Computed values

crystal & symmetry & method & remark & result \\
\hline
FeNi$_{2}$TeO$_{6}$ & R3, #146 & DFT (PBE) & - & unit-cell volume (hexagonal axes, Z = 3) 326.9 Å³ \\
K$_{5}$Au$_{2}$AsO$_{4}$ & P$\bar{4}$2m, #111 & r²SCAN+rVV10 & - & unit-cell volume 274.9 Å³; number of atoms in the cell 12; volume per atom 22.91 Å³ \\
CuGaAl$_{2}$O$_{5}$ & Pnma, #62 & r2SCAN meta-GGA & - & unit-cell volume (Z = 4) 361.8 Å³ \\
Ru$_{2}$PtCuAl$_{2}$ & C2, #5 & HSE06 hybrid DFT & - & unit-cell volume 163.1 Å³; number of formula units Z 2 \\
Bi$_{2}$(SO$_{4}$)$_{3}$ & C2/c, #15 & r2SCAN meta-GGA & - & unit-cell volume (68 atoms) 971.0 Å³ \\
Ca$_{4}$Ga$_{2}$Al & R$\bar{3}$m, #166 & r²SCAN+SOC & - & unit-cell volume (hexagonal axes, Z = 3) 582.9 Å³ \\
C & Fd$\bar{3}$m, #227 & rev-vdW-DF2 & - & unit-cell volume 45.59 Å³; number of atoms in the cell 8 \\
Au$_{2}$ZnSiTe$_{4}$ & I$\bar{4}$2m, #121 & PET-OMat-S (machine-learned potential) & - & unit-cell volume (Z = 2) 485.3 Å³; volume per atom 30.33 Å³ \\
Ni$_{5}$Si & Cmmm, #65 & r2SCAN meta-GGA & - & unit-cell volume (12 atoms) 125.4 Å³ \\
Ca2MgSn2 & P4/mbm & r2SCAN meta-GGA & - & unit-cell volume 286.1 Å³; number of formula units Z 2 \\
Ca$_{3}$Zn$_{3}$Cd & Imm2, #44 & r2SCAN meta-GGA & - & unit-cell volume 354.6 Å³; number of atoms in the cell 14 \\
NaTl & P63/mmc & r2SCAN meta-GGA & - & unit-cell volume 236.8 Å³; number of atoms in the cell 8; volume per atom 29.60 Å³ \\
Sc4GaC2Sb & P-6m2 & DFT (PBEsol) & - & unit-cell volume (8 atoms) 137.0 Å³ \\
Sc$_{2}$SiSe & Cmcm, #63 & PET-OMAD-S (machine-learned potential) & - & unit-cell volume 296.1 Å³; number of atoms in the cell 16 \\
CaCO3 & P-1 & r²SCAN+rVV10 & - & unit-cell volume (Z = 2) 117.3 Å³ \\
LiAlPCl & P63mc & DFT (PBEsol) & - & unit-cell volume (Z = 2) 179.9 Å³ \\
BaMgAu$_{2}$Ga & I$\bar{4}$m2, #119 & r2SCAN meta-GGA & - & unit-cell volume 240.1 Å³; number of atoms in the cell 10 \\
InGaAl2O6 & Cm & DFT (PBE) & - & unit-cell volume 223.3 Å³; number of formula units Z 2; volume per atom 11.16 Å³ \\
Hf$_{5}$TaFe$_{4}$ & P4/mmm, #123 & MACE-MPA-0 (machine-learned potential) & - & unit-cell volume (Z = 1) 163.7 Å³ \\
Ti$_{8}$Pd & I4/mmm, #139 & EAM (force field) & doubtful: it relaxed to a cell whose proportions differ from the given one's by over 8% & unit-cell volume (Z = 2) 317.2 Å³ \\
KLiAgAs & R3m, #160 & MACE-MPA-0 (machine-learned potential) & - & unit-cell volume (hexagonal axes, 12 atoms) 314.8 Å³ \\
BaN6 & P21/m & r2SCAN meta-GGA & - & unit-cell volume 226.8 Å³; number of formula units Z 2; volume per atom 16.20 Å³ \\
Fe$_{3}$AlSi$_{2}$ & P6/mmm, #191 & DFT (PBEsol) & - & unit-cell volume 78.22 Å³; number of atoms in the cell 6 \\
PtCo$_{2}$NiB$_{4}$ & Pm, #6 & MACE-MPA-0 (machine-learned potential) & - & unit-cell volume 69.32 Å³; number of atoms in the cell 8; volume per atom 8.665 Å³ \\